According to DFT (r2SCAN), ThAl2La6BaN6 in Amm2 (remark: the magnetic order is undecided) has a magnetic moment of 0.06 μB/atom.
At the DFT (r2SCAN) level, HoPtIn in P-62m shows a field gradient Vzz (In) of 3.86 ×10²¹ V/m², a field gradient's asymmetry (In) of 0.84, a quadrupole coupling size (In) of 72.1 MHz and a highest NQR line (In) of 11.3 MHz.
According to DFT (r2SCAN), CuNiMn2S4 (copper nickel manganese sulfide) in I-42m has a volume of 18.9 Å³/atom.
At the DFT (r2SCAN) level, intermetallic Y2Pt3ZnGa4 in P-4m2 shows a unscreened plasma energy of free electrons of 5.05 eV, a least unscreened plasma energy over polarisations of 2.99 eV, a lowest plasmon of 14.24 eV, a plasmonic quality −ε1/ε2 at 633 nm of 0.72, a sunlight absorbed by an opaque piece of 35 % and a daylight through a 10 nm film of 38 %.
According to DFT (r2SCAN), intermetallic Hf2Ag in I4/mmm has a volume of 20.4 Å³/atom.
At the r2SCAN+U level, the (11-2) face of MgCr3O9 (magnesium chromium oxide) in Cc (top layer a half-occupied layer of O, then MgO and CrO, from the bulk band edges) shows a surface ionization energy of 6.29 eV.
According to DFT (PBEsol), Ca3YO4 (calcium yttrium oxide) in I4/mmm has a calculated band gap of 0.00 eV.
According to DFT (r2SCAN), intermetallic ScAu2Sn in Fm-3m has an electrons per atom (filled shells, Sn 5p) of 3.1 and a band centre from the Fermi level (filled shells, Sn 5p) of -4.00 eV.
According to hybrid DFT (HSE06), Cs2UNp2Te6 in C2/m has a calculated least direct gap of 1.51 eV.
At the DFT (r2SCAN) level, HfSn4O10 in Pmma shows a volume of 12.2 Å³/atom.
At the DFT (r2SCAN) level, ordered In0.75Ga0.25 in Imm2 shows a formation energy of 0.07 eV/atom.
At the DFT (r2SCAN) level, ThPtSi in I41md shows a states at the Fermi level of 0.71 per eV per atom.
At the r2SCAN+rVV10 level, ordered CaBr0.5Cl1.5 in C2/m shows a formation energy of -2.66 eV/atom.
At the DFT (r2SCAN) level, intermetallic Sc6FeRh5 in Immm shows a field gradient Vzz (Fe) of -0.83 ×10²¹ V/m² and a field gradient's asymmetry (Fe) of 0.31.
At the WC level, intermetallic CrPt12Zn3 in P4/mmm shows a calculated band gap of 0.00 eV.
At the the study of a molecule's splitting in DFT (r2SCAN, on a path from the gas that only a learned potential relaxed) level, the (101) face of NdPd2Ge (neodymium palladium germanide) in Pnma (remark: on (101)) shows a barrier to splitting gaseous H2S in r2SCAN of 0.00 eV.
At the DFT (r2SCAN) level, RhSi4As4 in P1 shows an interband ε2 (3 eV) of 17 and an interband ε2 (5 eV) of 16.
According to r2SCAN+rVV10, Li (100) [Im-3m] grown on Yb3Si5 (10-10) [P-62m] has a work of separation of 1.69 J/m² and a shortest distance across of 2.51 Å.
At the DFT (r2SCAN) level, intermetallic Cu3Ag3Zn2 in Pm shows a mean interband ε2 from 800 to 2500 nm of 24.
According to DFT (r2SCAN), Yb4Mg4Fe3H22 (ytterbium magnesium iron hydride) in P-43m has an elastic constant (C11) of 138 GPa, an elastic constant (C12) of 38.2 GPa and an elastic constant (C44) of 52.1 GPa.
According to DFT (r2SCAN), Hf2Zr4Sn3C3 (hafnium zirconium tin carbide) in C2/c has a calculated band gap of 0.00 eV.
According to DFT (r2SCAN), Zn4Si3GeN8 in P1 (external pressure of 1.5 GPa) has a lowest optical phonon at the zone centre (negative if imaginary) of 141.6 cm⁻¹, a mean electronic relative permittivity of 4.929 and a long-wavelength refractive index (mean over directions) of 2.220.
According to r2SCAN+rVV10, MgAl2Se2S2 in R-3m (at 600 K) has a lattice thermal conductivity (a) of 10 W/(m K), a lattice thermal conductivity (b) of 10 W/(m K) and a lattice thermal conductivity (c) of 1.2 W/(m K).
At the r2SCAN+rVV10 level, C8H24Cl2N4 in P21/c shows an energy above hull of 87 meV/atom, a cohesive energy of 3.97 eV/atom and a density of 1.27 g/cm³.